HSE06 run on Na3Ca2WO6 (space group C2/m) finished: calculated E_gap = 1.8 eV